DFT results

crystal; space group; theory; total magnetic moment [μB per formula unit]
Sc6MnSb2; P-62m; r2SCAN meta-GGA; 1.22
tetragonal HfTa2; I4/mmm, No. 139; r2SCAN meta-GGA; 0.00